Computed values

When LaPd3PtB (lanthanum palladium platinum boride) (P6/mmm) is calculated with DFT (r2SCAN), the energy above the convex hull is 34 meV/atom, the energy of cohesion is 5.39 eV/atom, the DOS at the Fermi level is 0.28 per eV per atom, the band value of the electronic specific heat coefficient is 4.02 mJ/(mol K²), the crystallographic density Dx is 11.11 g/cc and the ΔHf (incl. SOC) is -0.695 eV/atom.